Computed values

MN15 gives Ag<sub>2</sub>ZnSnS<sub>3</sub>Te in Cm a unit cell volume of 391.4 Å³ and a number of atoms in the cell of 16.
DFT (LDA) gives Cd8SSe7 in Pm a unit cell volume of 430.5 Å³, a number of formula units Z of 1 and a volume per atom of 26.91 Å³.
DFT-r2SCAN predicts that Re12Fe17 in I-43m has a unit cell volume (58 atoms) of 792.3 Å³.
DFT-HSE06 gives monazite EuPO<sub>4</sub> a conventional cell volume (Z = 4) of 284.6 Å³.